DFT results

[GGA-PBEsol] B2 Fe1 O4 (space group C2/c, no. 15) (remark: not the ground state): cell volume = 220.1 Å³, number of formula units Z = 4
[PET-OMat-S (machine-learned potential)] Ru-Al compound RuAl3 (space group P4/nmm, no. 129): cell volume = 116.2 Å³, number of formula units Z = 2
[GGA-PBEsol] Cd1 Mg2 S1 Se3 Zn1 (space group Cm, no. 8): cell volume (16 atoms) = 396.4 Å³
[MACE-MPA-0 (machine-learned potential)] Al1 Ga3 N2 P2 (space group P3m1, no. 156): cell volume (8 atoms) = 129.8 Å³
[vdW-DF-cx] cuprite (Cu2O): cell volume (6 atoms) = 77.21 Å³
[r²SCAN+rVV10] B2 Ba1 O7 Sb2 (space group P63/m, no. 176): cell volume = 987.1 Å³, number of atoms in the cell = 72, volume per atom = 13.71 Å³
[MACE-MPA-0 (machine-learned potential)] Mg-V-Ru compound MgV5Ru6 (space group Immm, no. 71): cell volume = 328.9 Å³, number of formula units Z = 2, volume per atom = 13.70 Å³
[r²SCAN+D3(BJ)] C8H6Se2 (space group P21/c): cell volume = 385.1 Å³, number of atoms in the cell = 32
[PET-OMat-S (machine-learned potential)] tungsten molybdenum nitride (W3MoN4) (space group P3m1, no. 156): cell volume = 95.22 Å³, number of formula units Z = 1
[GGA-PBE] yttrium tantalum oxide (YTaO4) (space group P-4m2, no. 115): cell volume (6 atoms) = 69.72 Å³
[r²SCAN+U+rVV10] MnTaF8 (space group C2): cell volume (20 atoms) = 256.4 Å³
[r²SCAN] mercury cadmium sulfide (HgCd2S3) (space group Imm2, no. 44): cell volume (12 atoms) = 306.6 Å³
[HSE] Ag2 Cd1 Se1 Si1 Te3 (space group Cm, no. 8): cell volume = 482.9 Å³, number of atoms in the cell = 16, volume per atom = 30.18 Å³
[HSE03+SOC] scandium platinum sulfide (ScPt5S) (space group P4/mmm, no. 123): cell volume (7 atoms) = 110.4 Å³
[r²SCAN] As1 Ca1 Pt1 Sr2 Te2 (space group P63/mmc, no. 194): cell volume = 411.9 Å³, number of atoms in the cell = 14
[r²SCAN] orthorhombic CrAs: cell volume (Z = 4) = 133.8 Å³, volume per atom = 16.72 Å³
[r²SCAN+rVV10] cesium iron fluoride (Cs2FeF5) (space group P4/mmm, no. 123): cell volume = 169.3 Å³, number of atoms in the cell = 8
[r²SCAN+rVV10] bismuth gallium oxide (BiGaO2) (space group P21/c, no. 14): cell volume (16 atoms) = 272.0 Å³
[GGA-PBEsol] Br2 Cl2 H2 Li1 Rb1 (space group C2, no. 5): cell volume (16 atoms) = 396.1 Å³
[r²SCAN+rVV10] sodium indium chloride (NaInCl2) (space group P4/mmm, no. 123): cell volume (4 atoms) = 111.1 Å³
[revPBE] Cu3Au-type ZrIr3: cell volume (4 atoms) = 63.51 Å³, volume per atom = 15.88 Å³
[PBE+D3(BJ)] Ag1 F1 N1 Y1 (space group P3m1, no. 156): cell volume = 66.37 Å³, number of formula units Z = 1
[mBEEF] Ag1 Sb1 Te2 (space group Amm2, no. 38): cell volume = 216.2 Å³, number of formula units Z = 2
[GGA-PBEsol] As2 Ga1 In2 P1 (space group Imm2, no. 44): cell volume (Z = 2) = 304.1 Å³, volume per atom = 25.34 Å³
[optB88-vdW] NaCl-type AlAs: cell volume = 152.0 Å³, number of formula units Z = 4
[r²SCAN+rVV10] As4 Cs1 I1 O6 (space group P6/mmm, no. 191): cell volume (Z = 1) = 234.0 Å³
[GGA-PBEsol] Ti3Mo2WGe2Si (space group Amm2): cell volume (Z = 2) = 272.3 Å³
[MACE-MPA-0 (machine-learned potential)] Y-Pt-Zn compound Y2Pt3Zn (space group R-3m, no. 166): cell volume (hexagonal axes) = 337.6 Å³, number of atoms in the cell = 18
[r²SCAN] Pt-Pd-Sn compound PtPdSn (space group C2/m, no. 12): cell volume = 205.5 Å³, number of formula units Z = 4
[r²SCAN] Gd2AgZn (space group P4/mmm): cell volume = 94.52 Å³, number of atoms in the cell = 4
[HISS] W-Au compound WAu5 (space group P2/m, no. 10) (remark: doubtful: the cells may be in different spin or electronic states, so their differences needn't come from the stated change): cell volume = 102.2 Å³, number of atoms in the cell = 6
[GGA-PBEsol] yttrium scandium indium phosphide (YSc2InP) (space group P4/mmm, no. 123): cell volume = 122.1 Å³, number of atoms in the cell = 5